B1 LiCl, at 2.5 GPa / HSE06 / calculated smallest direct gap: 8.380 eV [experiment: LiCl (rock salt, Fm-3m) at ambient pressure: band gap 9.4 eV (mostly low-temperature values)]
CaSnH [P4/nmm] / GGA-PBEsol / V/N: 19.6 Å³/atom